DFT results

AlLaNiZn in R3m by r2SCAN => unit cell volume (hexagonal axes, Z = 3) 240.7 Å³, volume per atom 20.06 Å³
AlGeAsO6 in P312 by r²SCAN+rVV10 => cell volume 81.09 Å³, number of formula units Z 1
TiCu2Al in Fm-3m by PBEsol => unit cell volume (16 atoms) 211.7 Å³
CuIrTi in I4mm by PBE => unit-cell volume 85.44 Å³, number of atoms in the cell 6
AlCdCuTe<sub>3</sub> in Cm by MACE-MPA-0 (machine-learned potential) => cell volume V 371.2 Å³, number of atoms in the cell 12
FeP<sub>5</sub>Si<sub>3</sub> in P1 by r²SCAN+rVV10 => volume of the unit cell 301.7 Å³, number of atoms in the cell 18
Ga<sub>2</sub>GeS in I-42d by r2SCAN => cell volume 353.0 Å³, number of atoms in the cell 16, volume per atom 22.06 Å³
NiSi in Fm-3m by PET-OMat-S (machine-learned potential) => cell volume (8 atoms) 106.7 Å³, volume per atom 13.34 Å³